Calculated properties

| Crystal | Symmetry | System | Theory | Remark | Result |
|---|---|---|---|---|---|
| LaYAuZn | P4mm | - | r2SCAN+SOC | - | density of states within about 0.4 eV of the Fermi energy 0.786 states/eV per atom |
| Y8CTe3S3 | R-3m | - | GAM | - | density of states within about 0.4 eV of the Fermi energy 0.444 states/eV per atom |
| CHN5Te3 | Cc | - | rVV10 | - | density of states within about 0.4 eV of the Fermi energy 0.222 states/eV per atom; shear modulus (VRH average) 7.97 GPa; VRH-averaged elastic modulus E 21.54 GPa; Poisson's ratio (Voigt–Reuss–Hill average) 0.352 |
| Fe2IrZn | Cmmm | parallel spins | LDA | - | density of states within about 0.4 eV of the Fermi energy 1.014 states/eV per atom; spin polarisation near the Fermi level -23.32 %; largest single-site spin moment (m_max) 2.112 Bohr magnetons |
| MgCo6As4 | P-6m2 | - | AM05 | - | density of states within about 0.4 eV of the Fermi energy 0.694 states/eV per atom |
| SrCaIr2O6 | C2/m | (2,2) superlattice | vdW-DF-cx | - | density of states within about 0.4 eV of the Fermi energy 0.513 states/eV per atom; spin polarisation near the Fermi level -2.50 %; largest single-site spin moment (m_max) 0.299 Bohr magnetons |
| Pd8SbP2 | C2/m | +0.75% biaxial strain in the (100) plane | PBEsol | - | density of states within about 0.4 eV of the Fermi energy 0.390 states/eV per atom; energy relative to the unstrained structure 1.422 meV/atom; mean in-plane stress σ_∥ (positive = tensile) 1.952 GPa |
| LaY5Sb6 | C2/m | - | MS-PBEl | - | density of states within about 0.4 eV of the Fermi energy 0.150 states/eV per atom |
| TiAu2 | I4/mmm | Pt_Ti center, on 1 of 9 sublattice sites | PBEsol | - | density of states within about 0.4 eV of the Fermi energy 0.706 states/eV per atom; spin polarisation near the Fermi level 7.34 %; total spin magnetic moment of the cell 1.302 Bohr magnetons; largest single-site spin moment (m_max) 0.230 Bohr magnetons |
| HgZn2SeTe2 | C222 | - | PBEsol | - | density of states within about 0.4 eV of the Fermi energy 0.050 states/eV per atom |
| Ti5VC3N3 | Pm | - | LDA | - | density of states within about 0.4 eV of the Fermi energy 0.382 states/eV per atom |
| Ti3C2Si MAX phase | - | Lu_Ti center (6-fold site), on 1 of 24 sublattice sites | HSE06 | - | density of states within about 0.4 eV of the Fermi energy 0.250 states/eV per atom |
| FePd4Co2Pt2 | C2/m | - | PBEsol | - | density of states within about 0.4 eV of the Fermi energy 1.085 states/eV per atom; spin polarisation near the Fermi level -52.13 %; largest single-site spin moment (m_max) 3.105 Bohr magnetons; mixing energy relative to FePd4Pt4 and FePd4Co4 in the C2/m structure 5.340 meV/atom |
| Ti3VC2P2 | P-3m1 | - | TM | - | density of states within about 0.4 eV of the Fermi energy 0.443 states/eV per atom |
| NiV2S4 | P-1 | Cd substituting for V, 1 in 10 | HSE06 | - | density of states within about 0.4 eV of the Fermi energy 0.216 states/eV per atom |
| Ga3AlN2P2 | P1 | - | PBEsol | doubtful: it relaxed to a cell whose proportions differ from the given one's by over 8% | density of states within about 0.4 eV of the Fermi energy 0.060 states/eV per atom |
| α-Ta3Ge | - | - | AM05 | - | density of states within about 0.4 eV of the Fermi energy 0.659 states/eV per atom |
| As | Imma | - | LDA | - | density of states within about 0.4 eV of the Fermi energy 0.134 states/eV per atom |
| VW4CN4 | P3m1 | - | SOGGA | - | density of states within about 0.4 eV of the Fermi energy 0.407 states/eV per atom |
| Ti3WMo2B4 | Amm2 | neutral N interstitial, 30-atom cell | r2SCAN+SOC | - | density of states within about 0.4 eV of the Fermi energy 0.304 states/eV per atom |
| NbIr7 | Fm-3m | - | LDA+SOC | - | density of states within about 0.4 eV of the Fermi energy 0.778 states/eV per atom |
| Ta5Te2 | - | sheet | MS0 | - | density of states within about 0.4 eV of the Fermi energy 0.716 states/eV per atom |
| YRh2Sn | P63/mmc | In_Sn center, on 1 of 8 sublattice sites | r²SCAN | - | density of states within about 0.4 eV of the Fermi energy 0.703 states/eV per atom |
| HfNi2Cu | I4/mmm | - | HSE06 | - | density of states within about 0.4 eV of the Fermi energy 0.295 states/eV per atom |